Within r²SCAN+rVV10, RbAg2CuBr4 (Pmn21) is found to have a unit cell volume (Z = 2) of 448.0 Å³ and a volume per atom of 28.00 Å³.

LaAu2Ge2 (I4/mmm) was studied in revTPSS, where its unit cell volume (Z = 2) equals 204.2 Å³.

monoclinic Rb2H2S (C2/c, monoclinic) was studied in PET-MAD-S 1.6 (machine-learned potential), where its cell volume V (Z = 4) equals 480.9 Å³.

monoclinic SrMo2O6 (C2/m, monoclinic) was studied in DFT-r2SCAN, where its unit cell volume (Z = 2) equals 251.5 Å³.

Within non-SCC DFTB (tight binding), 15R-SiC (R3m) is found to have a unit-cell volume (hexagonal axes, 30 atoms) of 316.3 Å³ and a volume per atom of 10.54 Å³.

BiAsTe2 (P3m1) was studied in vdW-DF-cx, where its cell volume equals 371.3 Å³, its number of formula units Z equals 3 and its volume per atom equals 30.94 Å³.

Within BEEF-vdW, monoclinic AlGa3N3P (Cm, monoclinic) is found to have a cell volume (16 atoms) of 219.3 Å³.

HfZr3SeTe7 (Pm) was studied in rVV10, where its cell volume equals 369.3 Å³ and its number of atoms in the cell equals 12.

monoclinic Tl5US5 (C2/m, monoclinic) was studied in r²SCAN+rVV10, where its unit cell volume (Z = 2) equals 629.2 Å³ and its volume per atom equals 28.60 Å³.

Fr2AsCl5 (I4mm) was studied in DFT-r2SCAN, where its unit-cell volume equals 590.7 Å³ and its number of atoms in the cell equals 16.

Within DFT-r2SCAN, cubic TaZn3 (Pm-3m, cubic) is found to have a unit cell volume (4 atoms) of 58.72 Å³.

tetragonal AgLa2Y (P4/mmm, tetragonal) was studied in DFT-HSE06, where its unit cell volume equals 126.9 Å³ and its number of formula units Z equals 1.

monoclinic BaSr3CaO5 (Cm, monoclinic) was studied in HSEsol+SOC, where its conventional cell volume (20 atoms) equals 335.6 Å³.

trigonal Ba5Cr5O14 (P-3m1, trigonal) was studied in DFT-r2SCAN, where its unit cell volume (Z = 1) equals 340.3 Å³.

Within rev-vdW-DF2, trigonal WZrSe3Te (P-3m1, trigonal) is found to have a unit cell volume (Z = 2) of 288.1 Å³.

Within DFT-PBEsol, HfTiAu (P4/nmm) is found to have a unit cell volume of 108.8 Å³, a number of atoms in the cell of 6 and a volume per atom of 18.13 Å³.